DFT results

## NaV(AsO4)(CO3) in P21, No. 4
r2SCAN+U results
As 4p PDOS per atom integrated over occupied states: 1.1
occupied As 4p band center relative to the valence band maximum: -5.77 eV
O 2p PDOS per atom integrated over occupied states: 4.8
occupied O 2p band center relative to the valence band maximum: -3.39 eV

## Sc4Pd2ZnGa in R-3m, No. 166
r2SCAN meta-GGA results
Sc 3d PDOS per atom integrated over occupied states: 1.8
mean energy of the filled scandium 3d states measured from the Fermi level: -2.04 eV
Pd 4d PDOS per atom integrated over occupied states: 9.3
mean energy of the filled palladium 4d states measured from the Fermi level: -3.60 eV
Zn 3d PDOS per atom integrated over occupied states: 9.9
mean energy of the filled zinc 3d states measured from the Fermi level: -7.40 eV

## C9H8N2O7S in P-1
r2SCAN+rVV10 results
N 2p PDOS per atom integrated over occupied states: 2.7
occupied N 2p band center relative to the valence band maximum: -7.31 eV
S 3p PDOS per atom integrated over occupied states: 1.5
occupied S 3p band center relative to the valence band maximum: -6.71 eV

## K2Pb2O3 in I213, No. 199
r2SCAN meta-GGA results
K 3p PDOS per atom integrated over occupied states: 6.0
occupied K 3p band center relative to the valence band maximum: -13.37 eV
Pb 6s PDOS per atom integrated over occupied states: 1.6
occupied Pb 6s band center relative to the valence band maximum: -6.79 eV
Pb 6p PDOS per atom integrated over occupied states: 1.3
occupied Pb 6p band center relative to the valence band maximum: -2.85 eV

## Ba3Pd2In3 in Cmcm, No. 63
r2SCAN meta-GGA results
In 5p PDOS per atom integrated over occupied states: 2.5
mean energy of the filled indium 5p states measured from the Fermi level: -1.70 eV

## BaSrAmHfO6 in P-1
r2SCAN meta-GGA results
Ba 5p PDOS per atom integrated over occupied states: 5.9
occupied Ba 5p band center relative to the valence band maximum: -11.85 eV
Am 6d PDOS per atom integrated over occupied states: 1.5
occupied Am 6d band center relative to the valence band maximum: -3.85 eV
Am 5f PDOS per atom integrated over occupied states: 5.9
occupied Am 5f band center relative to the valence band maximum: -1.53 eV

## C4H12F2Ga2N2O8P2 in P-1, No. 2
r2SCAN+rVV10 results
N 2p PDOS per atom integrated over occupied states: 3.6
occupied N 2p band center relative to the valence band maximum: -6.87 eV
H 1s PDOS per atom integrated over occupied states: 0.6
occupied H 1s band center relative to the valence band maximum: -5.37 eV
Ga 4s PDOS per atom integrated over occupied states: 0.5
occupied Ga 4s band center relative to the valence band maximum: -6.85 eV

## La2Ni4Zn5 in Fmmm, No. 69
r2SCAN meta-GGA results
Zn 3d PDOS per atom integrated over occupied states: 10
mean energy of the filled zinc 3d states measured from the Fermi level: -7.37 eV

## CoRh2Ge4 in C2/m, No. 12
r2SCAN meta-GGA results
Co 3d PDOS per atom integrated over occupied states: 8.0
mean energy of the filled cobalt 3d states measured from the Fermi level: -1.91 eV
Rh 4d PDOS per atom integrated over occupied states: 8.4
mean energy of the filled rhodium 4d states measured from the Fermi level: -2.85 eV
Ge 4s PDOS per atom integrated over occupied states: 1.5
mean energy of the filled germanium 4s states measured from the Fermi level: -8.59 eV

## Ba3SrSb2O9 in P-1, No. 2
r2SCAN meta-GGA results
Ba 5p PDOS per atom integrated over occupied states: 5.9
occupied Ba 5p band center relative to the valence band maximum: -10.63 eV
Sb 5s PDOS per atom integrated over occupied states: 0.7
occupied Sb 5s band center relative to the valence band maximum: -6.97 eV
Sb 5p PDOS per atom integrated over occupied states: 1.1
occupied Sb 5p band center relative to the valence band maximum: -3.65 eV

## pyrochlore Sc2Si2O7 in Fd-3m, No. 227
r2SCAN meta-GGA results
Sc 3d PDOS per atom integrated over occupied states: 1.2
occupied Sc 3d band center relative to the valence band maximum: -3.19 eV
Si 3p PDOS per atom integrated over occupied states: 0.9
occupied Si 3p band center relative to the valence band maximum: -5.28 eV
O 2p PDOS per atom integrated over occupied states: 5.1
occupied O 2p band center relative to the valence band maximum: -3.04 eV

## La2MgAl3 in P63/mmc, No. 194
r2SCAN meta-GGA results
La 5d PDOS per atom integrated over occupied states: 2.5
mean energy of the filled lanthanum 5d states measured from the Fermi level: -1.84 eV
La 4f PDOS per atom integrated over occupied states: 0.1
mean energy of the filled lanthanum 4f states measured from the Fermi level: -1.24 eV
Al 3p PDOS per atom integrated over occupied states: 2.3
mean energy of the filled aluminum 3p states measured from the Fermi level: -2.34 eV

## Sc2BiTe in Pbcm, No. 57
r2SCAN+rVV10 results
Sc 3d PDOS per atom integrated over occupied states: 1.9
mean energy of the filled scandium 3d states measured from the Fermi level: -2.42 eV
Bi 6s PDOS per atom integrated over occupied states: 1.7
mean energy of the filled bismuth 6s states measured from the Fermi level: -11.28 eV
Bi 6p PDOS per atom integrated over occupied states: 4.0
mean energy of the filled bismuth 6p states measured from the Fermi level: -2.72 eV

## C5H4O2N2 in P21, No. 4
r2SCAN+rVV10 results
N 2p PDOS per atom integrated over occupied states: 3.5
occupied N 2p band center relative to the valence band maximum: -3.94 eV

## SrFeNpO5 in C2/c
r2SCAN+U results
Fe 3d PDOS per atom integrated over occupied states: 6.1
occupied Fe 3d band center relative to the valence band maximum: -3.71 eV
Np 6d PDOS per atom integrated over occupied states: 1.7
occupied Np 6d band center relative to the valence band maximum: -4.85 eV
Np 5f PDOS per atom integrated over occupied states: 3.6
occupied Np 5f band center relative to the valence band maximum: -2.87 eV

## Zn2SnSb3 in Cc, No. 9
r2SCAN+rVV10 results
Zn 3d PDOS per atom integrated over occupied states: 10
mean energy of the filled zinc 3d states measured from the Fermi level: -6.95 eV
Sn 5s PDOS per atom integrated over occupied states: 1.4
mean energy of the filled tin 5s states measured from the Fermi level: -7.58 eV
Sn 5p PDOS per atom integrated over occupied states: 2.4
Sb 5s PDOS per atom integrated over occupied states: 1.7

## Ni2RhPt6 in C2/m, No. 12
r2SCAN meta-GGA results
Ni 3d PDOS per atom integrated over occupied states: 8.6
mean energy of the filled nickel 3d states measured from the Fermi level: -2.63 eV
Rh 4d PDOS per atom integrated over occupied states: 8.3
mean energy of the filled rhodium 4d states measured from the Fermi level: -2.61 eV
Pt 5d PDOS per atom integrated over occupied states: 8.9
mean energy of the filled platinum 5d states measured from the Fermi level: -3.60 eV

## HfPt6In in P4/mmm
r2SCAN meta-GGA results
In 5p PDOS per atom integrated over occupied states: 2.1
mean energy of the filled indium 5p states measured from the Fermi level: -4.75 eV

## Ti4Cu2Ga5 in P2/m, No. 10
r2SCAN meta-GGA results
Ga 4p PDOS per atom integrated over occupied states: 2.4
mean energy of the filled gallium 4p states measured from the Fermi level: -3.34 eV

## BiAtCl4 in C2/c, No. 15
r2SCAN+rVV10 results
Bi 6s PDOS per atom integrated over occupied states: 2.0
occupied Bi 6s band center relative to the valence band maximum: -9.84 eV
Bi 6p PDOS per atom integrated over occupied states: 1.8
At 6p PDOS per atom integrated over occupied states: 4.7
occupied At 6p band center relative to the valence band maximum: -1.06 eV
Cl 3p PDOS per atom integrated over occupied states: 5.4

## TaNi2Ru in I4/mmm, No. 139
r2SCAN meta-GGA results
Ta 5d PDOS per atom integrated over occupied states: 4.0
mean energy of the filled tantalum 5d states measured from the Fermi level: -3.33 eV
Ni 3d PDOS per atom integrated over occupied states: 8.7
mean energy of the filled nickel 3d states measured from the Fermi level: -2.28 eV
Ru 4d PDOS per atom integrated over occupied states: 7.4
mean energy of the filled ruthenium 4d states measured from the Fermi level: -3.00 eV

## BaRh3Cu2 in P6/mmm
r2SCAN meta-GGA results
Ba 5p PDOS per atom integrated over occupied states: 6.0
mean energy of the filled barium 5p states measured from the Fermi level: -12.44 eV
Rh 4d PDOS per atom integrated over occupied states: 8.4
mean energy of the filled rhodium 4d states measured from the Fermi level: -1.99 eV
Cu 3d PDOS per atom integrated over occupied states: 9.7
mean energy of the filled copper 3d states measured from the Fermi level: -2.68 eV

## Bi4(P2Se6)3 in P21/c, No. 14
r2SCAN+rVV10 results
Bi 6s PDOS per atom integrated over occupied states: 2.0
occupied Bi 6s band center relative to the valence band maximum: -10.26 eV
Bi 6p PDOS per atom integrated over occupied states: 2.3
P 3p PDOS per atom integrated over occupied states: 3.0
Se 4p PDOS per atom integrated over occupied states: 4.4
occupied Se 4p band center relative to the valence band maximum: -2.25 eV

## Cs3Sr2Br7 in I4/mmm, No. 139
r2SCAN+rVV10 results
Cs 5p PDOS per atom integrated over occupied states: 6.0
occupied Cs 5p band center relative to the valence band maximum: -6.67 eV
Br 4p PDOS per atom integrated over occupied states: 5.8
occupied Br 4p band center relative to the valence band maximum: -0.85 eV